| compound | symmetry | method | formation energy per atom [eV atom⁻¹] |
|---|---|---|---|
| YH2Cl | R-3m | r2SCAN+rVV10 | -1.45 |
| orthorhombic ruthenium silicide (Ru$_{2}$Si$_{3}$) | Pbcn, No. 60 | OFR2 | -0.58 |
| orthorhombic Ba$_{2}$CuGa$_{3}$ intermetallic | Pmm2, No. 25 | r²SCAN | -0.40 |
| tetragonal Mo$_{4}$IrRhNi$_{2}$ intermetallic | P4/mmm, No. 123 | HSE06 | -0.05 |
| monoclinic lithium dysprosium hafnium sulfide (Li$_{2}$Dy$_{2}$HfS$_{6}$) | C2/m, No. 12 | r²SCAN | -2.03 |
| orthorhombic In$_{2}$GeS$_{5}$ | Imm2, No. 44 | r2SCAN+rVV10 | -0.56 |
| hexagonal magnesium indium phosphide (MgIn$_{2}$P$_{2}$) | P6$_{3}$/mmc, No. 194 | PET-OMAD-S (machine-learned potential) | -0.28 |
| cubic LiScCu$_{4}$ intermetallic | F-43m, No. 216 | PBEsol | -0.17 |